{"compound": "cubic trihafnium tetranitride", "space_group": "I-43d, No. 220", "method": "r²SCAN+rVV10", "largest acousto-optic figure of merit for longitudinal sound [10⁻¹⁵ s³/kg]": 2.53, "largest Brillouin figure n⁷p²/ρv [10⁻⁹ m² s/kg]": 247, "change of the mean refractive index with pressure [10⁻³ per GPa]": 2.62, "largest stress-optic coefficient [per TPa]": 4.43}